AgAuBr4Cu (I-4, tetragonal)
functional: DFT-PBEsol
unit cell volume: 370.4 Å³
number of atoms in the cell: 14

Hf2O8SiW (R3m, rhombohedral)
functional: PET-OMat-S (machine-learned potential)
unit cell volume (hexagonal axes): 951.7 Å³
number of formula units Z: 3
volume per atom: 26.44 Å³

BLiO4Si (R3, rhombohedral)
functional: DFT (r2SCAN)
unit cell volume (hexagonal axes): 1163 Å³
number of atoms in the cell: 126

F3InTa (Pm-3m, cubic)
functional: DFT (r2SCAN)
remark: doubtful: a missing or small moment may come from starting with too little spin, or none
unit cell volume: 78.16 Å³
number of atoms in the cell: 5
volume per atom: 15.63 Å³